When senarmontite (antimony(III) oxide) is calculated with DFT (PBE), the magnetic moment is 0.00 μB per formula unit. When HfRu7B (Pmma) is calculated with r2SCAN meta-GGA, the magnetic moment is 0.00 μB per formula unit. When La3Mg2SbO9 (P-3c1) is calculated with r2SCAN meta-GGA, the magnetic moment is 0.00 μB per formula unit. We ran r2SCAN+rVV10 on V2TeSe3 (P-6m2) and found that its magnetic moment is 0.01 μB per formula unit. When Ti2NbSn (Cmcm) is calculated with r2SCAN meta-GGA, the magnetic moment is 0.00 μB per formula unit. When CoRuGa2 (Fm-3m) is calculated with r2SCAN meta-GGA, the magnetic moment is 0.00 μB per formula unit. We ran r2SCAN+rVV10 on Sr3P2H4 (C2/m) and found that its magnetic moment is 0.00 μB per formula unit. When Ba3AlSb3 (Cmce) is calculated with r2SCAN+rVV10, the magnetic moment is 0.00 μB per formula unit. We ran r2SCAN+rVV10 on Bi4O7 (Pna2_1) and found that its magnetic moment is 0.00 μB per formula unit. We ran r2SCAN+rVV10 on α-ThSi2-type ytterbium disilicide and found that its magnetic moment is 0.00 μB per formula unit. When MnIrNiAl (Pmmm) is calculated with HISS (remark: doubtful: it relaxed to a cell whose proportions differ from the given one's by over 8%; another spin order may be lower), the magnetic moment is 5.03 μB per formula unit. We ran r2SCAN meta-GGA on trimanganese tetraoxide (I4_1/amd) and found that its magnetic moment is 0.00 μB per formula unit.